Simulation summary

When a 2D form of CaTlSCl (two layers, turned 180°, Tl over S) is calculated with r2SCAN+rVV10, the interlayer binding energy E_b of the two sheets is 0.181 J/m².
When a sheet of LaFI2 (two layers, turned 180°, I over F) is calculated with r2SCAN+D3(BJ), the interlayer binding energy E_b of the two sheets is 0.200 J/m².
We ran vdW-DF-C09 on a sheet of LuOBr (two layers, turned 180°, Br over O) and found that its interlayer binding energy E_b of the two sheets is 0.295 J/m².